Calculated properties

Within HISS, MoPd (Pmma) is found to have a volume of the unit cell of 58.72 Å³ and a number of formula units Z of 2.
Ba2SrHf3O9 (Cmmm) was studied in DFT (PBEsol), where its cell volume equals 422.5 Å³ and its number of atoms in the cell equals 30.
B2NSb (R3m) was studied in DFT (PBE), where its cell volume V (hexagonal axes) equals 147.5 Å³, its number of atoms in the cell equals 12 and its volume per atom equals 12.29 Å³.
ZnSb2O6 (P42/mnm) was studied in hybrid DFT (HSE06), where its conventional cell volume (18 atoms) equals 203.2 Å³.
Within DFT (r2SCAN), CaMgLaWO6 (Cm) is found to have a cell volume V of 268.7 Å³ and a number of atoms in the cell of 20.
Within DFT (r2SCAN), Cu3Zn13 (Amm2) is found to have a cell volume of 428.5 Å³ and a number of formula units Z of 2.
Ba2PbV6O18 (C222) was studied in DFT (PBEsol), where its conventional cell volume equals 818.8 Å³, its number of formula units Z equals 2 and its volume per atom equals 15.16 Å³.
Within r2SCAN+rVV10, NiMnF8 (Imm2) is found to have a cell volume of 214.2 Å³, a number of atoms in the cell of 20 and a volume per atom of 10.71 Å³.
Within MACE-MPA-0 (machine-learned potential), SrCuCrAs2 (I-4m2) is found to have a volume of the unit cell of 207.0 Å³ and a number of formula units Z of 2.
Pd3Pt2In (P2_1/m) was studied in DFT (r2SCAN), where its unit cell volume (12 atoms) equals 188.5 Å³.
Within DFT (r2SCAN), YZn11Al (Imm2) is found to have a volume of the unit cell of 396.2 Å³ and a number of formula units Z of 2.
Within DFT (r2SCAN), YAgZn4 (P6/mmm) is found to have a volume of the conventional unit cell (6 atoms) of 105.3 Å³.